{"formula": "ZnLa2BaS5", "sg": "I4/mcm", "xc": "DFT (r2SCAN)", "Pugh's ductility index (B/G)": 1.80, "longitudinal speed of sound [km s⁻¹]": 4.75, "S-wave velocity V_S [km s⁻¹]": 2.68, "Debye sound velocity v_D [km s⁻¹]": 2.98, "Debye characteristic temperature [K]": 307, "amorphous limit of the lattice thermal conductivity [W/(m K)]": 0.67}
{"formula": "PdAgTe", "sg": "P4/nmm", "xc": "DFT (r2SCAN)", "wavelength at the reflectance minimum [nm]": 700, "reflectivity at the bottom of the spectral dip [%]": 9}
{"formula": "Hf3Ti2Ge3", "sg": "P63/mcm", "xc": "DFT (r2SCAN)", "(ρλ)_max (worst transport axis) [×10⁻¹⁶ Ω m²]": 30.8}
{"formula": "Ni2LaSb2", "sg": "C2/m", "xc": "DFT (r2SCAN)", "closest Ni–Sb contact distance [Å]": 2.50, "closest La–Ni contact distance [Å]": 3.27}
{"formula": "GdTa7O19", "sg": "P-6c2", "case": "at 300 K", "xc": "DFT (r2SCAN)", "phonon frequency at which cumulative κ_lat reaches 50% of the total [1/cm]": 37, "phonon frequency at which cumulative κ_lat reaches 90% of the total [1/cm]": 169}
{"formula": "Cd2Ra2P3", "sg": "C2/m", "xc": "r2SCAN+rVV10", "volume per atom [Å3/atom]": 28.2}
{"formula": "GaTiSc", "sg": "P4/nmm", "xc": "DFT (r2SCAN)", "formation energy from the elements [eV per atom]": -0.51}
{"formula": "AlIr2Fe4Si", "sg": "P-4m2", "xc": "r2SCAN + spin-orbit coupling", "spin magnetisation [T]": 1.25}
{"formula": "In2CoTe4", "sg": "I-42m", "xc": "r2SCAN+rVV10", "mean Co Bader volume [Å3]": 16.6, "mean In Bader volume [Å3]": 24.4, "mean Te Bader volume [Å3]": 41.6}
{"formula": "CuCeRbBr6", "sg": "P-1", "xc": "r2SCAN+rVV10", "spin polarization ratio at the Fermi level [%]": 100}
{"formula": "AgSrO2", "sg": "C2/m", "case": "at 600 K", "xc": "DFT (r2SCAN)", "κ_lat (a axis) [W/(m K)]": 3.2, "lattice thermal conductivity along [010] [W/(m K)]": 2.5, "lattice thermal conductivity along the c axis [W/(m K)]": 2.4}
{"formula": "Mo3GaN5", "sg": "Cmcm", "xc": "DFT (r2SCAN)", "formation energy from the elements [eV per atom]": -0.46}
{"formula": "AlCo7Nb3Ti", "sg": "R3m", "xc": "DFT (r2SCAN)", "magnetic moment per atom [Bohr magnetons per atom]": 0.76}
{"formula": "MgNi2In2", "sg": "Pmmn", "xc": "DFT (r2SCAN)", "bulk modulus B_0 [GPa]": 95}
{"formula": "Gd2Ni2Al", "sg": "Immm", "case": "(013) surface", "xc": "DFT (r2SCAN)", "work function Φ [eV]": 3.46}
{"formula": "C7H5Br2NO2", "sg": "P-1", "case": "+3% uniaxial strain along [001]", "xc": "DFT (LDA)", "theoretical E_g^dir [eV]": 2.725}